## rock-salt lutetium bismuthide (Fm3̄m)
LDA results
cell volume (8 atoms): 222.6 Å³

## Co₃PdSi₄ (R3)
LDA results
cell volume (hexagonal axes, Z = 3): 268.2 Å³

## Heusler Pd₂TiIn
r²SCANh results
cell volume: 261.3 Å³
number of atoms in the cell: 16

## InGa₃As₃Sb (P3m1)
BEEF-vdW results
cell volume: 218.2 Å³
number of formula units Z: 1
volume per atom: 27.28 Å³

## δ-Pd2Al3 (P-3m1)
MACE-MPA-0 (machine-learned potential) results
cell volume: 80.91 Å³
number of atoms in the cell: 5

## ScHgZnAl (F4̄3m)
TM results
cell volume: 286.4 Å³
number of formula units Z: 4

## La₄AsTe₃ (R3̄m)
PET-OMat-S (machine-learned potential) results
cell volume (hexagonal axes): 790.3 Å³
number of atoms in the cell: 24
volume per atom: 32.93 Å³

## D022 niobium trialuminide (I4/mmm)
PBE results
cell volume: 128.0 Å³
number of atoms in the cell: 8
volume per atom: 16.00 Å³

## RbMgSb (P4/nmm)
MS-B86bl results
cell volume (Z = 2): 215.7 Å³

## Sr₃WP₄ (Pnma)
r2SCAN results
cell volume: 835.8 Å³
number of atoms in the cell: 32

## In₃Al₃Se₂Te₄ (Cm)
r²SCAN+D3(BJ) results
cell volume (Z = 2): 769.8 Å³
volume per atom: 32.08 Å³

## Y₃Zr₂In₃ (P6₃/mcm)
r2SCAN results
cell volume (Z = 2): 424.3 Å³